Calculated properties

Fe<sub>4</sub>AsP<sub>3</sub>Se<sub>4</sub> in P1 | r²SCAN | unit-cell volume (Z = 1) 177.0 Å³
WSSe in R3m | MACE-MPA-0+D3(BJ) (machine-learned potential) | volume of the unit cell (hexagonal axes) 168.9 Å³ | number of formula units Z 3 | volume per atom 18.77 Å³
yttrium nickel borocarbide in I4/mmm | MS2 | unit cell volume (Z = 2) 128.3 Å³
Sn<sub>4</sub>Cu<sub>3</sub>Au in C2/m | GGA-PBEsol | volume of the unit cell 309.8 Å³ | number of atoms in the cell 16
KMnCO<sub>7</sub>P in P2<sub>1</sub> | r2SCAN+U | cell volume (22 atoms) 283.4 Å³
Ag<sub>2</sub>Zr<sub>3</sub>Hf in P4mm | vdW-DF-cx | unit cell volume 122.8 Å³ | number of formula units Z 1
Mg2TiNbO6 in R3 | GGA-PBEsol | volume of the conventional unit cell (hexagonal axes) 317.3 Å³ | number of formula units Z 3 | volume per atom 10.58 Å³
AgTmSi in P-62m | r²SCAN | unit-cell volume 172.5 Å³ | number of formula units Z 3 | volume per atom 19.17 Å³
Tl<sub>3</sub>AsO<sub>3</sub> in R3m | GGA-PBE | unit cell volume (hexagonal axes) 482.2 Å³ | number of formula units Z 3
InSc<sub>2</sub>Na<sub>3</sub>S<sub>6</sub> in C2/m | GGA-PBEsol | volume of the unit cell 481.8 Å³ | number of formula units Z 2 | volume per atom 20.08 Å³
KNaCd2Bi2 in P4mm | AM05 | volume of the unit cell (6 atoms) 189.8 Å³
CsC<sub>6</sub> in P6<sub>3</sub>/mmc | r2SCAN+rVV10 | conventional cell volume 188.4 Å³ | number of atoms in the cell 14 | volume per atom 13.46 Å³
ZrCu<sub>2</sub>Li<sub>2</sub>S<sub>4</sub> in C2/m | r²SCAN | cell volume V (18 atoms) 307.3 Å³
zinc-blende GaP in F-43m | PBE+SOC | unit cell volume (8 atoms) 166.9 Å³
Zr<sub>8</sub>Sc<sub>4</sub>CsN<sub>15</sub> in C2/m | r²SCAN | volume of the unit cell 854.0 Å³ | number of formula units Z 2
InTi<sub>2</sub>O in P6<sub>3</sub>/mmc | r2SCAN+rVV10 | unit cell volume (8 atoms) 112.8 Å³ | volume per atom 14.10 Å³
Zn<sub>2</sub>Pt<sub>4</sub>Ni<sub>3</sub> in C2/m | r²SCAN | unit cell volume 240.3 Å³ | number of formula units Z 2
tetrafluorosilane in I-43m | DFT-LDA | volume of the conventional unit cell 119.6 Å³ | number of atoms in the cell 10
alpha-quartz germanium oxide | DFT-LDA | conventional cell volume (Z = 3) 112.8 Å³
Co3Ni4Fe in P2/m | SevenNet-0 (machine-learned potential) | volume of the conventional unit cell 87.22 Å³ | number of atoms in the cell 8
Ga<sub>3</sub>In<sub>3</sub>AsSb<sub>5</sub> in Cm | GGA-PBE | conventional cell volume (24 atoms) 768.1 Å³ | volume per atom 32.00 Å³
GaIrSrBa in Cm | r²SCAN | unit cell volume 280.8 Å³ | number of formula units Z 2
USr<sub>2</sub>F<sub>8</sub> in I4/mmm | r2SCAN+rVV10 | conventional cell volume (22 atoms) 374.4 Å³
NbWSiP in Imm2 | TM | volume of the unit cell (8 atoms) 121.7 Å³
rhombohedral lanthanum oxide fluoride in R-3m | GGA-PBEsol | unit-cell volume (hexagonal axes) 279.3 Å³ | number of formula units Z 6 | volume per atom 15.52 Å³
Ba<sub>7</sub>Si<sub>21</sub>N<sub>32</sub> in Pm | r²SCAN | unit cell volume 750.6 Å³ | number of atoms in the cell 60
gamma-CuTi | PET-MAD-S 1.6 (machine-learned potential) | cell volume V 56.55 Å³ | number of formula units Z 2 | volume per atom 14.14 Å³
TiZr<sub>2</sub>HfO<sub>8</sub> in P-4m2 | GGA-PBE | volume of the conventional unit cell 133.6 Å³ | number of formula units Z 1
AgSr<sub>2</sub> in Pnnm | GGA-PBEsol | volume of the unit cell (6 atoms) 249.0 Å³ | volume per atom 41.51 Å³
tungsten triselenide in Im-3 | HSE | unit-cell volume (Z = 8) 697.7 Å³
ScRuC2 in P4/nmm | HSE | unit cell volume 92.17 Å³ | number of atoms in the cell 8
LiNbO3-type lithium metatantalate | optPBE-vdW | unit cell volume (hexagonal axes) 324.6 Å³ | number of formula units Z 6